Calculated properties

At the DFT (r2SCAN) level, amorphous Ni50Ta50 (remark: a learned potential made the glass; some cells are partly ordered; this method failed its lab check) shows a total thermal conductivity κ at 300 K of 5.12 W/(m K), an electron thermal conductivity at 300 K of 4.60 W/(m K) and a κ$_{L}$(300 K) of 0.52 W/(m K).